HSE06 run on Ta2W2O11 (space group C2) finished: electronic permittivity = 3.47, refractive index = 1.86, birefringence = 0.077, reflectance below the gap = 0.091, electronic polarisability = 30.8 Å³ per formula unit
HSE06 run on Ag₄CdSi₂S₇ (space group Cc) finished: electronic permittivity = 5.52, refractive index = 2.35, birefringence = 0.075, reflectance below the gap = 0.162, electronic polarisability = 43.7 Å³ per formula unit
HSE06 run on fluorite-type barium fluoride finished: electronic permittivity = 2.20, refractive index = 1.48, birefringence = 0.000, reflectance below the gap = 0.038, electronic polarisability = 4.06 Å³ per formula unit [measured: electronic permittivity = 2.15 (fluorite, 298 K), refractive index = 1.5 (rounded value)]
HSE06 run on RbMnP (space group P4/nmm) finished: electronic permittivity = 6.46, refractive index = 2.54, birefringence = 0.424, reflectance below the gap = 0.189, electronic polarisability = 11.1 Å³ per formula unit
HSE06 run on Na₄Zr₂Si₃O₁₂ (space group R-3c) finished: electronic permittivity = 2.82, refractive index = 1.68, birefringence = 0.030, reflectance below the gap = 0.064, electronic polarisability = 24.3 Å³ per formula unit [measured: refractive index = 1.715 (hexagonal, at 589 nm, in the basal plane)]
r²SCAN and r²SCAN+rVV10 run on C12H6Li2O4 (space group P21/c) finished: electronic permittivity = 3.18, ionic permittivity = 1.19, refractive index = 1.78, birefringence = 0.459, reflectance below the gap = 0.079, electronic polarisability = 22.5 Å³ per formula unit
r2SCAN run on potassium cyanide (space group Pmmn) finished: electronic permittivity = 2.03, ionic permittivity = 2.41, refractive index = 1.42, birefringence = 0.102, reflectance below the gap = 0.031, electronic polarisability = 4.12 Å³ per formula unit [measured: KCN (cubic, Fm-3m): refractive index = 1.41 (at 589 nm)]
r2SCAN run on rhombohedral tricalcium silicate (remark: has imaginary modes) finished: electronic permittivity = 3.03, refractive index = 1.74, birefringence = 0.004, reflectance below the gap = 0.073, electronic polarisability = 12.0 Å³ per formula unit, highest polar longitudinal frequency = 1025 cm-1 [measured: refractive index = 1.718 (hatrurite, at 589 nm, along c), size of the birefringence = 0.006 (hatrurite, at 589 nm, approximate value, natural mineral)]
r²SCAN+U+rVV10 and HSE06 run on Tl₃CoCl₅ (space group I4/mcm) (remark: has imaginary modes) finished: electronic permittivity = 4.00, refractive index = 2.00, birefringence = 0.047, reflectance below the gap = 0.111, electronic polarisability = 29.3 Å³ per formula unit, highest polar longitudinal frequency = 335 cm-1
r2SCAN run on kalsilite KAlSiO₄ (space group P31c) finished: electronic permittivity = 2.36, refractive index = 1.54, birefringence = 0.003, reflectance below the gap = 0.045, electronic polarisability = 7.49 Å³ per formula unit, highest polar longitudinal frequency = 1130 cm-1 [measured: KAlSiO4 (kaliophilite): refractive index = 1.532 (at 589 nm, single tabulated index); KAlSiO4 (kalsilite, P63): size of the birefringence = 0.005 (at 589 nm)]
HSE06 run on MgCd4Se5 (space group R3m) finished: electronic permittivity = 5.64, refractive index = 2.38, birefringence = 0.015, reflectance below the gap = 0.166, electronic polarisability = 40.5 Å³ per formula unit
r²SCAN and r²SCAN+rVV10 run on CuCdAlTe3 (space group Cm) finished: electronic permittivity = 8.42, ionic permittivity = 2.19, refractive index = 2.90, birefringence = 0.075, reflectance below the gap = 0.238, electronic polarisability = 29.9 Å³ per formula unit